Crystal	Symmetry	Case	Functional	EST [eV]	Level position above the VBM [eV]	Distortion energy E_dist [eV]
CaS₃O₁₀	P2₁/c, monoclinic	self-localized hole	r²SCAN	1.12	2.64	1.52